DFT results

Task: estimate the HSE06 with spin-orbit coupling result for Mg2SnSiP4 [#82].
Answer: excess of the least direct gap over the band gap by HSE06 with spin-orbit coupling 0.00 eV and narrowing of HSE06's band gap by spin-orbit coupling 0.01 eV